DFT results

| Formula | Space group | Case | Functional | Remark | Result |
|---|---|---|---|---|---|
| O8Sr2Zr3 | C2/m | nitrogen-on-oxygen substitution, Wyckoff site 4i, x = 0.1, y = 0, z = 0.41 | r2SCAN with HSE06 band edges | further charges may be stable | (2+/3+) triple donor level below the conduction band 4.80 eV; (0/2+) transition level above the valence band 1.39 eV; (0/2+) transition level below the conduction band 4.12 eV; (1-/0) acceptor level above the valence band 2.06 eV; (1-/0) acceptor level below the conduction band 3.45 eV |
| La3NOS2 | C2/m | fluorine-on-oxygen substitution | r2SCAN with HSE06 band edges | further charges may be stable | (0/1+) donor level below the conduction band 0.04 eV |
| pseudowollastonite-type barium germanate | - | cobalt-on-germanium substitution, Wyckoff position 8f (0.12, 0.46, 0.25) | r2SCAN with HSE06 band edges | - | (1+/2+) double donor level below the conduction band 5.13 eV; (0/1+) donor level above the valence band 1.20 eV; (0/1+) donor level below the conduction band 4.22 eV; (1-/0) acceptor level above the valence band 2.68 eV; (1-/0) acceptor level below the conduction band 2.74 eV |
| Al17N3O21 | P1 | iron-on-aluminum substitution, Wyckoff position 1a (0.0, 1.0, 0.51) | r2SCAN with HSE06 band edges | - | (0/1+) donor level below the conduction band 5.37 eV; (1-/0) acceptor level above the valence band 2.68 eV; (1-/0) acceptor level below the conduction band 3.19 eV; (2-/1-) double acceptor level above the valence band 5.56 eV |
| 3C-silicon carbide | - | antimony-on-silicon substitution | DD-RSH-CAM | further charges may be stable | (0/1+) donor level below the conduction band 0.04 eV |
| beta-trilithium phosphate | Pmn21 | carbon-on-oxygen substitution, Wyck. 4b, frac. coords. 0.21 0.69 0.4 | r2SCAN with HSE06 band edges | - | (3+/4+) transition level below the conduction band 7.19 eV; (0/1+) donor level above the valence band 2.23 eV; (0/1+) donor level below the conduction band 5.78 eV; (1-/0) acceptor level above the valence band 4.91 eV; (1-/0) acceptor level below the conduction band 3.10 eV |
| O5S2Sm2Ti2 | I4/mmm | nitrogen-on-sulfur substitution | r2SCAN with HSE06 band edges | further charges may be stable; 4f levels left out | (1-/0) acceptor level below the conduction band 1.73 eV |
| AcFS | P4/nmm | nitrogen-on-sulfur substitution | r2SCAN with HSE06 band edges | further charges may be stable | (2+/3+) triple donor level below the conduction band 2.80 eV; (0/2+) transition level above the valence band 1.46 eV; (0/2+) transition level below the conduction band 1.46 eV; (1-/0) acceptor level above the valence band 1.60 eV; (1-/0) acceptor level below the conduction band 1.32 eV |